Calculations on CaZr4S8 [C2/m] with DFT-r2SCAN yield an interband part of Im ε(ω) at a photon energy of 0.5 eV of 2.1, an interband part of Im ε(ω) at a photon energy of 0.75 eV of 1.0, an interband part of Im ε(ω) at a photon energy of 1 eV of 0.42, an interband part of Im ε(ω) at a photon energy of 1.25 eV of 0.16, an interband part of Im ε(ω) at a photon energy of 1.5 eV of 0.17 and an interband part of Im ε(ω) at a photon energy of 2 eV of 0.18.

With DFT-r2SCAN, we obtain for Sc2MgIr4In [P4/mmm] an interband part of Im ε(ω) at a photon energy of 3 eV of 10 and an interband part of Im ε(ω) at a photon energy of 5 eV of 13.